Calculated properties

r²SCAN gives BaZn₃ (space group #59) a unscreened plasma energy of free electrons of 4.37 eV, a least unscreened plasma energy over polarisations of 1.99 eV, a lowest plasmon of 9.38 eV, a plasmonic quality −ε1/ε2 at 633 nm of 0.48, a sunlight absorbed by an opaque piece of 38 % and a daylight through a 10 nm film of 40 %.

r²SCAN gives YNiB₄ (space group #55) a unscreened plasma energy of free electrons of 3.18 eV, a least unscreened plasma energy over polarisations of 2.23 eV, a lowest plasmon of 19.28 eV, a sunlight absorbed by an opaque piece of 52 %, a daylight through a 10 nm film of 38 % and a width of hyperbolic range of 0.00 eV.

r²SCAN gives La₂Al₁₇ (space group #166) a unscreened plasma energy of free electrons of 5.25 eV, a least unscreened plasma energy over polarisations of 5.17 eV, a lowest plasmon of 14.42 eV, a plasmonic quality −ε1/ε2 at 633 nm of 1.1, a sunlight absorbed by an opaque piece of 18 % and a daylight through a 10 nm film of 11 %.

r2SCAN+rVV10 gives LaIn₂Sb (space group #123) a unscreened plasma energy of free electrons of 6.27 eV, a least unscreened plasma energy over polarisations of 6.00 eV, a lowest plasmon of 12.48 eV, a plasmonic quality −ε1/ε2 at 633 nm of 0.98, a sunlight absorbed by an opaque piece of 29 % and a daylight through a 10 nm film of 29 %.

r²SCAN gives GdYAgIn (space group #216) a unscreened plasma energy of free electrons of 2.04 eV, a lowest plasmon of 11.72 eV, a sunlight absorbed by an opaque piece of 47 %, a daylight through a 10 nm film of 29 % and a mean interband ε2 from 800 to 2500 nm of 34.

r²SCAN gives Pd₅PtCu₆ (space group #65) a unscreened plasma energy of free electrons of 5.48 eV, a plasmonic quality −ε1/ε2 at 633 nm of 0.42, a sunlight absorbed by an opaque piece of 35 %, a daylight through a 10 nm film of 25 %, a width of hyperbolic range of 0.00 eV and a mean interband ε2 from 800 to 2500 nm of 25.

r²SCAN predicts that CaMg₃Rh₄ (space group #123) has a unscreened plasma energy of free electrons of 5.94 eV, a lowest plasmon of 12.48 eV, a plasmonic quality −ε1/ε2 at 633 nm of 0.45, a sunlight absorbed by an opaque piece of 33 %, a daylight through a 10 nm film of 36 % and a width of hyperbolic range of 0.00 eV.

r²SCAN predicts that Li5Hg3 (space group Cmmm) has a unscreened plasma energy of free electrons of 6.49 eV, a least unscreened plasma energy over polarisations of 6.40 eV, a lowest plasmon of 7.10 eV, a plasmonic quality −ε1/ε2 at 633 nm of 1.9, a sunlight absorbed by an opaque piece of 16 % and a daylight through a 10 nm film of 33 %.

r2SCAN+rVV10 gives Sr₂BiS₄ (space group #55) a unscreened plasma energy of free electrons of 1.95 eV, a least unscreened plasma energy over polarisations of 1.63 eV, a lowest plasmon of 0.61 eV, a width of clear window above plasmon of 0.00 eV, a sunlight absorbed by an opaque piece of 77 % and a daylight through a 10 nm film of 87 %.

r²SCAN gives Pd₅Sb₂ (space group #12) a unscreened plasma energy of free electrons of 4.63 eV, a least unscreened plasma energy over polarisations of 4.16 eV, a lowest plasmon of 14.13 eV, a plasmonic quality −ε1/ε2 at 633 nm of 0.26, a sunlight absorbed by an opaque piece of 38 % and a daylight through a 10 nm film of 31 %.

r²SCAN predicts that ScTi₃Rh₁₂ (space group #123) has a unscreened plasma energy of free electrons of 5.44 eV, a least unscreened plasma energy over polarisations of 5.17 eV, a lowest plasmon of 9.76 eV, a plasmonic quality −ε1/ε2 at 633 nm of 0.18, a sunlight absorbed by an opaque piece of 32 % and a daylight through a 10 nm film of 12 %.

r²SCAN predicts that In₄Sn (space group #12) has a unscreened plasma energy of free electrons of 9.13 eV, a least unscreened plasma energy over polarisations of 8.92 eV, a lowest plasmon of 11.47 eV, a plasmonic quality −ε1/ε2 at 633 nm of 1.8, a sunlight absorbed by an opaque piece of 12 % and a daylight through a 10 nm film of 13 %.